Simulation summary

CdPbSnSe2Te (Imm2) by r2SCAN => cell volume V 341.5 Å³, number of formula units Z 2
LiYO₂ (R-3m, #166) by r2SCAN => cell volume V (hexagonal axes, Z = 3) 146.4 Å³, volume per atom 12.20 Å³
ZrTaC₂ (P-3m1, #164) by r2SCAN+rVV10 => cell volume V (12 atoms) 143.9 Å³
Ag5InF8 (I-4) by HSE06 => cell volume V 387.4 Å³, number of atoms in the cell 28
PtCu₁₅ (P-6m2, #187) by optPBE-vdW => cell volume V (Z = 1) 199.6 Å³
(SF₂)(N₃S₃F₃) (P1, #1) by r2SCAN+D4 => cell volume V (12 atoms) 195.5 Å³
AlB2-type CaGa₂ (P6/mmm, #191) by revPBE => cell volume V (Z = 1) 72.59 Å³, volume per atom 24.20 Å³
Zn2SiO4 (R-3) by r2SCAN => cell volume V (hexagonal axes, 126 atoms) 1564 Å³
BiSbSn2O7 (Imma) by PBE => cell volume V 612.4 Å³, number of atoms in the cell 44
Ca₃WO₅Cl₂ (Pnma, #62) by r2SCAN => cell volume V 735.2 Å³, number of formula units Z 4
VPt₃ (P2₁/m, #11) by r2SCAN => cell volume V (16 atoms) 233.9 Å³
BaNi₃Zn₂Si₃ (Cmcm, #63) by r2SCAN+rVV10 => cell volume V (36 atoms) 563.8 Å³
GeSn₂N₄ (Pm, #6) by PBE => cell volume V (14 atoms) 215.9 Å³
Pr2SeS2 (I-42d) by r2SCAN+rVV10 => cell volume V 2006 Å³, number of formula units Z 16
Ti2N2O (C2/m) by r2SCANh => cell volume V 216.3 Å³, number of formula units Z 4
Cs₂ZrB₆O₁₂ (R-3, #148) by r2SCAN+rVV10 => cell volume V (hexagonal axes, 63 atoms) 840.4 Å³